DFT results

We ran r²SCAN+D3(BJ) on Hf2ZrSnS8 (P1) and found that its longest distance from Zr to its first shell of neighbours is 2.629 Å.